With r2SCAN+rVV10, we obtain for NaCa3Ag2O6 (space group Cm) a cell volume V (Z = 2) of 318.2 Å³ and a volume per atom of 13.26 Å³.
Calculations on Cr$_3$C$_2$ (space group Pnma) with optB86b-vdW yield a cell volume V (Z = 4) of 173.0 Å³ and a volume per atom of 8.650 Å³.
Calculations on KVF$_3$ (space group P6$_3$/m) with GGA-PBE yield a cell volume V of 162.7 Å³ and a number of atoms in the cell of 10.
Calculations on L11 PtCu (space group R-3m) with rev-vdW-DF2 yield a cell volume V (hexagonal axes) of 83.65 Å³ and a number of atoms in the cell of 6.
Calculations on NbVMoSi (space group Ama2) with r²SCAN yield a cell volume V of 234.0 Å³ and a number of formula units Z of 4.
With r²SCAN, we obtain for BaTiP$_2$ (space group P4/nmm) a cell volume V (Z = 2) of 205.1 Å³.
Calculations on LaTa$_2$Fe$_3$ (space group P4/mmm) with r²SCAN yield a cell volume V of 96.25 Å³ and a number of formula units Z of 1.
With optB88-vdW, we obtain for K$_2$PbZnF$_6$ (space group Fm$\bar{3}$m) a cell volume V of 701.9 Å³ and a number of atoms in the cell of 40.
With GGA-PBE, we obtain for Pt6ZnAl (space group P4/mmm) a cell volume V (Z = 1) of 120.7 Å³.
Calculations on SrCu$_4$As$_2$ (space group R$\bar{3}$m) with r2SCAN+SOC yield a cell volume V (hexagonal axes, 21 atoms) of 353.4 Å³.
With GGA-PBE, we obtain for MnNbP$_2$ (space group P$\bar{3}$m1) a cell volume V (4 atoms) of 57.91 Å³ and a volume per atom of 14.48 Å³.
With GGA-PBEsol, we obtain for Rb$_2$KZrOF$_5$ (space group I4mm) a cell volume V (20 atoms) of 381.2 Å³.
Calculations on FeZnO$_2$ (space group C2/m) with MACE-MPA-0 (machine-learned potential) (remark: not the ground state; doubtful: it relaxed to a cell whose proportions differ from the given one's by over 8%) yield a cell volume V (Z = 2) of 84.19 Å³.
Calculations on AlInGa₂O₆ (space group #146) with GGA-PBEsol yield a cell volume V (hexagonal axes) of 302.2 Å³ and a number of formula units Z of 3.
Calculations on Na$_2$Li$_2$SrP$_2$ (space group R$\bar{3}$m) with MACE-MPA-0 (machine-learned potential) yield a cell volume V (hexagonal axes, 21 atoms) of 442.4 Å³ and a volume per atom of 21.07 Å³.
Calculations on InB$_2$AsBi$_2$ (space group Cm) with GGA-PBE yield a cell volume V (12 atoms) of 273.9 Å³ and a volume per atom of 22.82 Å³.
Calculations on SrGa$_4$O$_7$ (space group C2/c) with r²SCAN yield a cell volume V (Z = 4) of 683.1 Å³.
Calculations on BaRh$_3$Cd$_2$ (space group P6/mmm) with PET-OMAD-S (machine-learned potential) yield a cell volume V (6 atoms) of 119.2 Å³ and a volume per atom of 19.86 Å³.
Calculations on Cr$_9$Ru$_4$ (space group R$\bar{3}$m) with r²SCAN yield a cell volume V (hexagonal axes) of 487.9 Å³, a number of formula units Z of 3 and a volume per atom of 12.51 Å³.
With r2SCAN+SOC, we obtain for ScRu3B2 (space group P6/mmm) a cell volume V (Z = 1) of 75.29 Å³.
Calculations on GeBr$_3$ (space group R$\bar{3}$) with rev-vdW-DF2 yield a cell volume V (hexagonal axes) of 833.4 Å³, a number of formula units Z of 6 and a volume per atom of 34.73 Å³.
With GGA-PBEsol, we obtain for MgCd2Te3 (space group Cm) a cell volume V of 407.1 Å³ and a number of atoms in the cell of 12.
Calculations on NaSr2IrO6 (space group P21/c) with r²SCAN yield a cell volume V (20 atoms) of 268.4 Å³.
With GGA-PBEsol, we obtain for tetragonal BaMoO$_4$ a cell volume V (24 atoms) of 392.6 Å³.
With r²SCAN, we obtain for CsLu$_2$F$_7$ (space group Cmmm) a cell volume V of 337.1 Å³ and a number of atoms in the cell of 20.
Calculations on NaTlSe$_2$ (space group R$\bar{3}$m) with r²SCAN yield a cell volume V (hexagonal axes, 12 atoms) of 304.5 Å³ and a volume per atom of 25.38 Å³.
With HSE, we obtain for CuAu-ordered CuGaSe$_2$ a cell volume V of 88.44 Å³ and a number of atoms in the cell of 4.
With GGA-PBEsol, we obtain for Mn$_3$NiN (space group P4/mmm) a cell volume V (Z = 1) of 50.94 Å³.
Calculations on HfO$_2$ (space group Pmn2$_1$) with HSE yield a cell volume V (6 atoms) of 66.85 Å³.
With GGA-PBE, we obtain for LaPSe (space group Pnma) a cell volume V (12 atoms) of 292.0 Å³.
With r2SCAN+rVV10, we obtain for WSb$_2$O$_6$ (space group C2/m) a cell volume V (36 atoms) of 502.2 Å³.
With rev-vdW-DF2, we obtain for GaB2N3 (space group Cmcm) a cell volume V (24 atoms) of 240.3 Å³ and a volume per atom of 10.01 Å³.